BaO7Si2V (Cmcm, No. 63)
functional: r2SCAN+U
conduction-band density-of-states effective mass: 14 m_0
effective density of states in the conduction band at 300 K: 1.3e+21 cm⁻³
ΔE to next CB (same spin): 0.00 eV
mh*: 33 m_0
hole DOS effective mass: 23 m_0
hole effective density of states (Nv) at 300 K: 2.8e+21 cm⁻³

ScCu4In (F-43m), +1.6% uniaxial strain along [001]
functional: DFT-r2SCAN
softest optical mode frequency at q = 0 (negative if unstable): 106.4 cm-1

ordered ZnTe0.5Se0.5 (I-42d, No. 122), nickel at the zinc position (Ni_{Zn})
functional: r2SCAN+rVV10 with HSE06 band edges
number of unpaired spins in charge state +1: 3
number of unpaired spins in charge state 0: 2
number of unpaired spins in charge state -1: 1

Sr(10-11)/RuAl2(001)
functional: r2SCAN+rVV10 with HSE06 band edges
remark: this method failed a lab check: a barrier's change between two metals on one substrate
n-type Schottky barrier: 0.942 eV
p-type Schottky barrier: -0.348 eV

In3S6Y (P2_1/m, No. 11), positive charge carriers (holes)
functional: r2SCAN+SOC
peak thermoelectric power factor per relaxation time at 300 K: 9.9 ×10¹⁰ W/(m K² s)
peak thermoelectric power factor per relaxation time at 600 K: 15 ×10¹⁰ W/(m K² s)
peak thermoelectric power factor per relaxation time at 900 K: 17 ×10¹⁰ W/(m K² s)

Rh5Te8 (P-3m1, No. 164)
functional: DFT-r2SCAN
D(EF): 0.70 per eV per atom

TiAlN2(001) [rock salt (100)]/AgScO2(01-12) interface
functional: r2SCAN+rVV10
shortest interatomic distance across the interface: 1.81 Å
interface dipole (ID): -1.69 eV

AgCo4NiS8 (F-43m, No. 216)
functional: DFT-r2SCAN
volume per atom: 16 Å3/atom

ordered NbAs0.125P0.875 (Cmm2, No. 35), (010) biaxial strain, ε = -0.8%
functional: MACE-MPA-0 (machine-learned potential)
softest optical mode frequency at q = 0 (negative if unstable): 85.48 cm-1

Sb2Sn4Zr3 (C2, No. 5)
functional: DFT-r2SCAN
calculated energy gap including spin-orbit interaction: 0.00 eV

AsCaCu (P6_3/mmc, No. 194), interstitial arsenic (As_{i})
functional: DFT-HSE06
remark: further charges may be stable
acceptor ionization energy (0/1-): 0.00 eV
acceptor level (0/1-) below Ec: 0.52 eV

ordered Sb2Se1.5S1.5 (P2_1/m, No. 11)
functional: r2SCAN+rVV10
elastic shear modulus: 14 GPa
tensile modulus: 36 GPa

wolframite-type MgMoO4 (P2/c)
functional: DFT-PBEsol
G_Hill: 38.40 GPa
Hill-averaged Young's modulus: 105.4 GPa
ν_VRH: 0.372
longitudinal wave speed cL in a polycrystal: 6.336 km s⁻¹
transverse sound velocity vt of the polycrystalline aggregate: 2.860 km s⁻¹

ZrNiPdAl5 (I4mm)
functional: DFT-r2SCAN
orbital-resolved DOS at EF for Zr 4d (eV⁻¹ per Zr atom): 0.33
orbital-resolved DOS at EF for Ni 3d (eV⁻¹ per Ni atom): 0.41
orbital-resolved DOS at EF for Pd 4d (eV⁻¹ per Pd atom): 0.16
orbital-resolved DOS at EF for Al 3p (eV⁻¹ per Al atom): 0.13

Au2LaSi2Y (P-3m1, No. 164)
functional: DFT-r2SCAN
La-site Vzz: -1.57 ×10²¹ V/m²
La quadrupolar asymmetry parameter ηQ: 0.00
unsigned quadrupole coupling constant (QCC) of La: 7.80 MHz
highest-frequency La NQR line: 1.67 MHz
Y-site Vzz: -0.73 ×10²¹ V/m²
Y quadrupolar asymmetry parameter ηQ: 0.00

La10Se19 (P4_2/n, No. 86), missing lanthanum atom (V_{La}), at (0.05, 0.15, 0.9), Wyckoff 8g, synthesis conditions most conducive to this defect
functional: r2SCAN+rVV10 with HSE06 band edges
formation energy ΔEf with the Fermi level at the center of the bandgap: 1.75 eV

amorphous Te-Ge-Si (27 at.% Ge and 20 at.% Si, balance Te)
functional: r2SCAN+rVV10
remark: a learned potential made the glass
harmonic cV at 100 K: 0.186 kJ/(kg K)
harmonic cV at 150 K: 0.218 kJ/(kg K)
harmonic cV at 200 K: 0.236 kJ/(kg K)
harmonic cV at 250 K: 0.246 kJ/(kg K)
harmonic cV at 300 K: 0.252 kJ/(kg K)
harmonic cV at 400 K: 0.259 kJ/(kg K)

Ca2IrRh3 (R-3m, No. 166)
functional: DFT-r2SCAN
spin-orbit-corrected cohesive energy E_coh: 4.86 eV per atom

AgScO2(01-12)/Ca2GeO4(101) heterojunction
functional: r2SCAN+rVV10 with HSE06 band edges
VBO (AgScO2 − Ca2GeO4): 0.65 eV
CBO (AgScO2 − Ca2GeO4): -1.28 eV

Hf2Pt4Sb4Zr (I-42m, No. 121), missing hafnium atom (V_{Hf})
functional: DFT-HSE06
remark: further charges may be stable
triple acceptor level (2-/3-) above Ev: 0.66 eV
triple acceptor level (2-/3-) below Ec: 0.81 eV
transition level (3-/4-) above Ev: 0.81 eV
transition level (3-/4-) below Ec: 0.65 eV

B3V(001) slab (C2/m, No. 12), B-terminated, with B beneath and, on the other side, B-terminated, with V beneath
functional: DFT-r2SCAN
mean specific surface energy: 2.87 J m-2
half the trace of the mean surface stress tensor (tensile positive): 0.5 N/m

In4AlAs5 (R3m)
functional: r2SCAN+rVV10+SOC
effective mass of electrons: 0.03 m_0

B2FeMn3 (Fmm2, No. 42), +2% biaxial strain in (001), no Poisson relaxation
functional: PET-OMat-S (machine-learned potential)
softest optical mode frequency at q = 0 (negative if unstable): 163.8 cm-1

La2Hf2O7(110)/Mo(110) interface
functional: r2SCAN+rVV10
remark: this method missed its lab check
ion-clamped dielectric constant of the film perpendicular to its plane: 4.34

BrCl5Rb2Sn (I4mm, No. 107)
functional: DFT-HSE06
remark: doubtful
hole conductivity effective mass (directional harmonic mean): 1.453 m_0

CdGeRu3Si (I4/mmm, No. 139)
functional: DFT-PBEsol
elastic tensor component C33: 281.4 GPa
elastic tensor component C44: 68.40 GPa
ν_VRH: 0.328
longitudinal wave speed cL in a polycrystal: 5.533 km s⁻¹
transverse sound velocity vt of the polycrystalline aggregate: 2.799 km s⁻¹
Debye temperature from elastic constants: 387.9 K

CuLaSeTe (P2_1/c, No. 14)
functional: r2SCAN+SOC
spin splitting of the valence band: 0.00 meV
linear-in-k valence-band spin-splitting parameter: 0.00 eV Å
SOC-induced conduction-band spin splitting: 0.00 meV
linear spin-splitting coefficient of the conduction band: 0.00 eV Å

YAlO3 (Pmc21)
functional: vdW-DF-cx
effective mass of electrons: 0.88 m_0

Mg3Sb2 (P-3m1), interstitial H
functional: r2SCAN+rVV10 with HSE06 band edges
transition level (1+/1-) above Ev: 0.17 eV
transition level (1+/1-) below Ec: 0.45 eV

Sr3Cu4As4 (P-3m1)
functional: DFT-r2SCAN
volume-normalised absorption cross-section of a small spherical particle in water over 400–700 nm: 13 μm²/μm³
volume-normalised absorption cross-section of a small spherical particle in water over 700–1350 nm: 10 μm²/μm³

As4SSc6Te (C2/m, No. 12), -2% strain applied along the [001] axis
functional: DFT-r2SCAN
average DOS within approximately ±0.4 eV of the Fermi level: 0.341 states/eV per atom
strain-induced change in total energy: 3.707 meV per atom
uniaxial stress (+ tensile, − compressive): -2.825 GPa

In2SnTe (I-42d, No. 122), at 300 kelvin
functional: r2SCAN+rVV10
κL: 4.0 W/mK
isotope-pure lattice thermal conductivity (LTC): 4.0 W/mK
κL at 100 nm grain size: 2.0 W/mK
lattice thermal diffusivity: 3.5 mm²/s
CV: 1.12 MJ/(m³ K)
anharmonic phonon linewidth as a percentage of phonon frequency (weighted by heat capacity): 2.0